Computed values

When Al14Ti [P42/mnm] is calculated with r²SCAN, the mass density is 2.90 g cm⁻³.